DFT results

Formula, Space group, Functional, Total magnetic moment per atom [Bohr magnetons per atom]
LaScSe3, Cmcm, r2SCAN+D4, 0.00
Tl2I3Br, I4mm, r²SCAN, 0.00
CsUNbO6, P21/c, r2SCAN+U, 0.00
CaBi2, Cmcm, r2SCAN+rVV10, 0.00